InGa$_2$Al$_3$N$_6$ (space group Cm) by PBE => cell volume V 284.2 Å³, number of atoms in the cell 24
NaCaCdBi (space group F-43m) by MS2 => cell volume V 446.4 Å³, number of formula units Z 4